Calculated properties

Within r2SCAN meta-GGA, SnPtNi (P6_3/mmc) is found to have an E_form of -0.25 eV/atom.
Within r2SCAN meta-GGA, CuAg2AsSe4 (I-4) is found to have an E_form of -0.14 eV/atom.
Within r2SCAN meta-GGA, GaTi2SiN5 (P-1) is found to have an E_form of -1.27 eV/atom.
Nb8AuSe20 (C2/m) was studied in r2SCAN+rVV10, where its E_form equals -0.86 eV/atom.
Within r2SCAN+rVV10, Bi2Ba2O7 (Imma) is found to have an E_form of -1.90 eV/atom.
ScPd2Sb (Pmmn) was studied in r2SCAN meta-GGA, where its E_form equals -0.88 eV/atom.
Within r2SCAN meta-GGA, ZrPd3Ge4 (Pm) is found to have an E_form of -0.38 eV/atom.
TmAu4 (I4/m) was studied in r2SCAN meta-GGA, where its E_form equals -0.66 eV/atom.
C14H15N3S (P-1) was studied in r2SCAN+rVV10, where its E_form equals -0.02 eV/atom.
Within r2SCAN+rVV10, TiHTeI (R3m) is found to have an E_form of -0.67 eV/atom.
Within r2SCAN+D3(BJ), lithium tetraiodozincate (Li2ZnI4) (Cmmm) is found to have an E_form of -1.24 eV/atom.
Within r2SCAN meta-GGA, ZnCuNi (Imm2) is found to have an E_form of -0.11 eV/atom.